| compound | space group | case | method | remark | DFT-RPBE CO adsorption energy [eV] |
|---|---|---|---|---|---|
| (10-10)-oriented TlInS surface | P31m | - | RPBE | relaxed again to a c axis 8% longer than its try's | -0.03 |
| (103)-oriented YPd2P2 surface | I4/mmm | - | RPBE | - | -0.552 |
| (0001)-oriented TaNbInC surface | P63/mmc | slab: large | RPBE | - | -0.01 |
| (001)-oriented TiRhAl5 surface | P4/mmm | - | RPBE | - | -1.21 |